Simulation summary

r²SCAN+rVV10 gives AuCu3-type TmIn₃(111) deposited on rhombohedral Th₃N₄(0001) (remark: this method failed a lab check: work of separation) a work of separation of 1.28 J/m².
r²SCAN+rVV10 predicts that P4/mmm TiAl(101) on I41/amd Mg2NF(100) (remark: this method failed a lab check: work of separation) has a work of separation of 1.31 J/m².